{"compound": "FeNi4Rh", "space_group": "P6/mmm", "method": "r²SCAN", "real permittivity ε′ at 633 nm": -11, "ε2 at 633 nm": 31}
{"compound": "Au4Ga3SbSr2", "space_group": "P-4m2", "method": "r²SCAN", "real permittivity ε′ at 633 nm": -8.7, "ε2 at 633 nm": 18}
{"compound": "NaEu2Se3", "space_group": "Immm", "method": "r2SCAN+rVV10", "real permittivity ε′ at 633 nm": 6.2, "ε2 at 633 nm": 1.6}
{"compound": "Al2Ru2Sc", "space_group": "P4/mbm", "method": "r²SCAN", "real permittivity ε′ at 633 nm": -2.4, "ε2 at 633 nm": 23}